Calculated properties

r2SCAN meta-GGA predicts that La6ThTi4TcSb6O36 [P321] has a unit-cell volume (54 atoms) of 758.2 Å³.
TM gives CdSc3N [Pm-3m] a volume of the unit cell of 88.39 Å³ and a number of formula units Z of 1.
OFR2 predicts that Bi2CdS4 [C2/m] has a cell volume (28 atoms) of 678.2 Å³.
DFT-LDA predicts that Mg2PtSn [P63/mmc] has a unit cell volume of 151.1 Å³ and a number of atoms in the cell of 8.
r2SCAN meta-GGA gives wurtzite-derived MgGeN2 a unit cell volume (16 atoms) of 187.8 Å³.
PET-OMat-S (machine-learned potential) gives CaO2 [Cmcm] a unit cell volume of 174.6 Å³, a number of atoms in the cell of 12 and a volume per atom of 14.55 Å³.
DFT (PBEsol) gives Hf4SiP [P4/mcc] a volume of the conventional unit cell (12 atoms) of 212.0 Å³ and a volume per atom of 17.67 Å³.
DFT (PBEsol) predicts that SrAlGeH [P3m1] has a cell volume (Z = 1) of 75.06 Å³.
MACE-MPA-0 (machine-learned potential) gives Ti3Co3NiPtAl2 [Cm] a conventional cell volume (Z = 2) of 265.4 Å³.
r2SCAN meta-GGA predicts that MoIr2Zn [Cmmm] has a unit cell volume (8 atoms) of 113.6 Å³.
DFT (PBEsol) predicts that LaScGa2 [P4/mmm] has a volume of the unit cell (4 atoms) of 86.52 Å³.
r2SCAN meta-GGA predicts that Sc6RhZn2 [Immm] has a conventional cell volume (36 atoms) of 731.5 Å³.
DFT-LDA gives Ga3AlSb4 [Fmm2] a cell volume of 897.4 Å³, a number of formula units Z of 4 and a volume per atom of 28.04 Å³.
GAM gives MgCrO4 [P21/c] a cell volume of 586.6 Å³ and a number of formula units Z of 4.
r2SCAN meta-GGA gives SrMg5Sb4 [P-3m1] a cell volume V of 282.8 Å³ and a number of formula units Z of 1.
DFT (PBEsol) predicts that CsRb2Ag3AsP [R3m] has a volume of the unit cell (hexagonal axes) of 695.5 Å³ and a number of atoms in the cell of 24.
r2SCAN meta-GGA gives InMo2S4 [R-3m] a conventional cell volume (hexagonal axes) of 415.0 Å³ and a number of atoms in the cell of 21.
DFT-LDA predicts that V3Pt [Pm-3m] has a conventional cell volume (Z = 1) of 53.08 Å³ and a volume per atom of 13.27 Å³.
r2SCAN meta-GGA predicts that InAl3Sb4 [Cm] has a unit cell volume of 492.5 Å³ and a number of formula units Z of 2.
MACE-MPA-0 (machine-learned potential) gives Ni4InGa [P-6m2] a unit cell volume of 78.24 Å³ and a number of atoms in the cell of 6.
r²SCAN+rVV10 gives AgCuInGaTe4 [I-4] a unit cell volume of 479.4 Å³ and a number of formula units Z of 2.
MACE-MPA-0 (machine-learned potential) gives Ga6P5As [Cm] a cell volume V of 507.6 Å³ and a number of formula units Z of 2.
r2SCAN meta-GGA gives Ba4SSe3 [R-3m] a unit cell volume (hexagonal axes, 24 atoms) of 858.8 Å³ and a volume per atom of 35.78 Å³.
LAK gives HfNbB4 [P6/mmm] a volume of the conventional unit cell (Z = 1) of 58.58 Å³.